Calculated properties

## Dy2O3 (P3m1)
DFT-r2SCAN results
remark: 4f moments left out
total spin moment per formula unit: 0.00 μB